manganese dihydrogen pyrophosphate (#15)
functional: r2SCAN+U shifted to the HSE06 gap
direct absorption edge (α = 1 μm⁻¹): 6.58 eV
calculated excess of the optical onset over the energy gap: 0.76 eV
direct absorption edge (α = 10 μm⁻¹): 8.30 eV
direct optical absorption coefficient α at λ = 589 nm: 0.00 per μm
theoretical maximum power conversion efficiency of a 0.5 μm thick solar cell from direct absorption: 0.0 %

ferroelectric LN (R3c)
functional: r²SCAN
remark: of the electrons alone, at long wavelengths
index of refraction: 2.21
birefringence δ: 0.0575
expt.: refractive index 2.31, size of the birefringence 0.09 (single crystal, at 589 nm)

V$_8$Cr$_2$Mn (C2/m)
functional: r²SCAN
largest on-site spin moment (sphere-integrated): 1.17 μ_B

Sc$_9$HfIn$_2$ (P4/mmm)
functional: r²SCAN
Sc 3d electron count per atom (filled states): 1.8
normalized first moment of the occupied Sc 3d projected density of states about E$_F$: -0.99 eV
Hf 5d electron count per atom (filled states): 3.2
normalized first moment of the occupied Hf 5d projected density of states about E$_F$: -0.90 eV
In 5s electron count per atom (filled states): 1.3
normalized first moment of the occupied In 5s projected density of states about E$_F$: -5.83 eV